First-principles data

* Al1 Cr8 Hf1 Ta2 (space group No. 156): DFT (r2SCAN) net magnetic moment 0.00 μB per atom
* thulium tritelluride (space group No. 63): r2SCAN+rVV10 (remark: metallic, and in good metals electrons carry most of the heat) bulk over shear modulus 1.92, longitudinal sound speed 3.20 km/s, transverse sound speed 1.78 km/s, mean sound speed 1.98 km/s, Debye temperature 191 K, minimum lattice thermal conductivity 0.40 W/(m K)
* Cu1 Ge1 Hf1 (space group No. 187): r2SCAN+rVV10+SOC computed band gap 0.00 eV
* Ge2 Pd1 Pt1 (space group No. 11): DFT (r2SCAN) reflectance (450 nm) 50 %, reflectance (550 nm) 54 %, reflectance (633 nm) 51 %, reflectance (650 nm) 51 %
* Zn2Ge3O8 (space group P4332): DFT (r2SCAN) specific heat at 300 K 0.492 J/(g K)
* Fe1 Mn1 Ti4 (space group No. 123): DFT (r2SCAN) shear modulus 67.1 GPa, Young's modulus 171 GPa, Poisson ratio 0.28, density 5.66 g/cm³, hydrostatic bulk modulus 128 GPa, universal anisotropy index 0.36
* As2 Ba1 Rh1 (space group No. 63): DFT (r2SCAN) interband ε2 (3 eV) 7.3, interband ε2 (5 eV) 7.9
* Ag2 Cd1 S1 Se3 Sn1 (space group No. 8): HSE06 with spin–orbit coupling undoped Seebeck coefficient (best conducting, 600 K) -274 μV/K, undoped Seebeck coefficient (best conducting, 900 K) -197 μV/K, undoped Seebeck coefficient (second, 600 K) -518 μV/K, undoped Seebeck coefficient (second, 900 K) -403 μV/K, undoped Seebeck coefficient (third, 600 K) -631 μV/K, undoped Seebeck coefficient (third, 900 K) -352 μV/K
* F12 Ni3 Pd1 Rb2 (space group No. 166): r2SCAN+U electron density of states mass 13 m_e, effective density of conduction states at 300 K 1.2e+21 per cm³, distance to the next conduction band of its spin 0.00 eV, distance to the conduction bottom of the other spin 0.02 eV, hole mass 2.9 m_e, hole density of states mass 3.0 m_e
* Li2MgPd4Al (space group R-3m): DFT (r2SCAN) resistivity times mean free path along worst axis 13.4 ×10⁻¹⁶ Ω m²
* Sr2TbRuO6 (space group P21/c), at 300 K: DFT (r2SCAN) frequency below which heat is carried (50%) 60 cm-1, frequency below which heat is carried (90%) 164 cm-1
* Cu2 Hf1 S1 Se1 Te1 (space group No. 12): DFT (r2SCAN) field gradient Vzz (Se) 10.4 ×10²¹ V/m², field gradient's asymmetry (Se) 0.62, field gradient Vzz (S) -7.39 ×10²¹ V/m², field gradient's asymmetry (S) 0.11, quadrupole coupling size (S) 12.4 MHz, highest NQR line (S) 6.21 MHz
* TlSr2MnO5 (space group P4/mmm): r2SCAN+U energy above hull 41 meV/atom, density 6.90 g/cm³, formation energy with spin-orbit coupling -2.272 eV/atom
* Ag1 Er1 O8 W2 (space group No. 12): DFT (r2SCAN) mean Bader charge (Ag) 0.75 e, mean Bader charge (Er) 2.31 e, mean Bader charge (W) 3.07 e, mean Bader charge (O) -1.15 e
* F6 Hg2 Sn1 (space group No. 2): r2SCAN with spin–orbit coupling valence spin splitting 0.00 meV, valence spin splitting coefficient α 0.00 eV Å, conduction spin splitting 0.00 meV, conduction spin splitting coefficient α 0.00 eV Å
* Sb segregated on the Si site at the C49-TiSi2(131)/Si(111) contact interface, 1.3×10¹⁴ atoms/cm²: hybrid DFT (HSE06) (remark: an idealized interface; the same calculation in r2SCAN failed its lab check) electron barrier 0.69 eV, hole barrier 0.46 eV
* Ba1 O2 Sr1 (space group No. 166), potassium substituting for barium (K_Ba), Δμ at the growth limit of lowest defect ΔHf: r2SCAN with HSE06 band edges (remark: further charges may be stable) formation energy with Fermi level at valence band top (charge +1) 1.12 eV
* Au3 In1 Pd4 (space group No. 139): PBEsol with spin–orbit coupling resistivity at 300 K (a) 5.5 μΩ cm, resistivity at 300 K (c) 5.7 μΩ cm
* Pd1 Pt12 Zn3 (space group No. 123): DFT (r2SCAN) states at Fermi level with spin-orbit coupling 0.84 per eV per atom
* K3 Mo1 O6 Sc2 (space group No. 12): r2SCAN+U quadrupole coupling size (Mo) 1.47 MHz, highest NQR line (Mo) 0.442 MHz
* Ge7 Si3 (space group No. 119): MGGAC computed band gap 1.01 eV
* C5 Nb4 V1 (space group No. 12), sulfur substituting for carbon (S_C) (next to 4 Nb and 2 V), substituted fraction x = 1/15: DFT (r2SCAN) substitution energy -0.03 eV
* BaSrAu2 (space group P4/mmm): DFT (r2SCAN) wavelength (dip in reflectance) 440 nm, reflectance (dip in reflectance) 16 %
* amorphous 53.8Al2O3–38.5SiO2–7.7ZrO2 (mol%): r2SCAN+rVV10 (remark: a learned potential made the glass; this method failed its lab check; its conductivities tend to be low) Allen-Feldman thermal conductivity (600 K) 1.46 W/(m K)
* C1 P3 S4 Y8 (space group No. 166): DFT (r2SCAN) width of hyperbolic range 0.00 eV, mean interband ε2 from 800 to 2500 nm 3.1
* CsIOF4 (space group Pnma): DFT (r2SCAN) mean longitudinal polar phonon 25 meV
* Mo4 Na4 O16 Pu1 (space group No. 88): hybrid DFT (HSE06) computed band gap 3.46 eV
* Br6 Ru1 Tl1 (space group No. 12): r2SCAN+rVV10 sizes of spin moments (with spin-orbit coupling, Ru) 0.73 μB
* Ti5Sn3 (space group P63/mcm): DFT (r2SCAN) width of hyperbolic range 0.00 eV, mean interband ε2 from 800 to 2500 nm 34
* B7 Cl7 Pr8 (space group No. 2): DFT (r2SCAN) states at the Fermi level per eV per atom of its element (Pr 5d) 0.50, states at the Fermi level per eV per atom of its element (B 2p) 0.098, states at the Fermi level per eV per atom of its element (Cl 3p) 0.026
* cubic YZn(110)/hexagonal AlN(11-20): r2SCAN+rVV10 shortest distance across 2.23 Å, interface dipole -0.237 eV
* Pt3 Se8 Ta2 (space group No. 55), vanadium substituting for tantalum, Δμ at the growth limit of lowest defect ΔHf: r2SCAN with HSE06 band edges formation energy with Fermi level at valence band top (charge 0) 0.41 eV, formation energy with Fermi level at valence band top (charge -1) 1.42 eV